First-principles data

Br5 In1 Sn2 [I4/mcm]
functional: r2SCAN+rVV10
unit cell volume (32 atoms): 974.4 Å³

La1 Ni2 Si2 [I4/mmm]
functional: rSCAN
cell volume V: 162.0 Å³
number of formula units Z: 2